Calculations on Ti5Fe4Sb4 in #160 with r²SCAN yield an elastic shear modulus of 63.1 GPa, an elastic modulus (E) of 158 GPa, a Poisson ratio (ν) of 0.25, a crystal density of 7.18 g/cm³, a modulus of hydrostatic compression of 105 GPa and an A_U of 0.06.
With SevenNet-l3i5 (machine-learned potential), we obtain for Sc3HfAl2Rh6 in #71 a volume per atom of 15.9 Å³/atom.
With r2SCAN and r2SCAN+rVV10, we obtain for Au2SbS2 in #12 a static dielectric constant of 11.8.
With r²SCAN, we obtain for Pb4Zr3TiO12 in Pm an elastic stiffness constant C46 of 12.7 GPa.
Calculations on CaYbI4 in #10 with r2SCAN+rVV10 yield an effective electron mass at 4° to the a direction of 0.52 m₀, an electron effective mass m_e* along the b direction of 0.53 m₀ and an effective electron mass at 4° to the ab-plane normal of 0.84 m₀.
With r²SCAN, we obtain for Bi2NiGaO6 in #146 a first-neighbor distance r(Ga–O) of 1.93 angstrom, a first-neighbor distance r(Ni–O) of 2.01 angstrom and a first-neighbor distance r(Bi–O) of 2.27 angstrom.
Calculations on TlInSn2Cl8 in P-1 with r2SCAN+rVV10 yield an EFG tensor eigenvalue V_zz for Tl of -10.3 ×10²¹ V/m², an electric field gradient asymmetry η at the thallium nucleus of 0.24, an EFG tensor eigenvalue V_zz for In of 8.66 ×10²¹ V/m², an electric field gradient asymmetry η at the indium nucleus of 0.39, an unsigned quadrupole coupling constant (QCC) of In of 162 MHz and a maximum indium nuclear quadrupole resonance (NQR) frequency of 26.6 MHz.
Calculations on ScHf3C4 in Pm-3m with r2SCAN with the coupling to phonons yield a γ (r2SCAN) of 6.19 mJ/(mol K²).
With r2SCAN with HSE06 band edges, we obtain for a magnesium dopant on a copper site (Mg_{Cu}) in CuPdSbS3 in #19 (remark: further charges may be stable) a (0/+1) thermodynamic transition level above the valence band edge of 1.33 eV and a (0/+1) thermodynamic transition level below the conduction band edge of 0.02 eV.
Calculations on Y3Mg3Co in #227 with r²SCAN yield an E_form of -0.07 eV/atom.
With r²SCAN, we obtain for InTa2N2 in P-3m1 (remark: the magnetic order is undecided) a maximum atomic magnetic moment μ_max of 0.11 μ_B, a μ_0M_s of 0.05 T and a modulus of the electron spin polarization P(E_F) of 58 %.
With r²SCAN, we obtain for Na2CrF8 in #12 a m*_DOS (electrons) of 16 m₀, an energy offset of the next same-spin conduction band of 0.01 eV, a hole eff. mass of 21 m₀, a m*_DOS,h of 14 m₀ and an effective density of states at the valence band edge at 300 K of 1.3e+21 cm⁻³.
With r2SCAN+U+rVV10, we obtain for CrPaCl6 in #12 an average net Bader charge per Cr atom of 1.41 e, an average net Bader charge per Pa atom of 2.49 e and an average net Bader charge per Cl atom of -0.65 e.
With r2SCAN+rVV10 with HSE06 band edges, we obtain for a fluorine dopant on an oxygen site (F_{O}) in inverse perovskite Sr3GeO in #62 (in the growth limit that most favours this defect) a defect formation energy of the +1 charge state for E_F at the valence band edge of 0.09 eV and a defect formation energy of the 0 charge state for E_F at the valence band edge of 0.81 eV.
With the learned potential PET-MAD, at its own relaxed structure and not DFT's, we obtain for IrSb2O5 in #16 a MLIP-relaxed volume of 12.87 Å³/atom, a formation energy ΔE_f with structures relaxed and evaluated by a machine-learned interatomic potential of -0.980 eV/atom and an energy relative to competing phases from a machine-learning potential at its own optimized geometries of 303 meV atom⁻¹.
Calculations on Cr2Pt in #227 with HSE06 yield a volume per atom of 12.4 Å³/atom.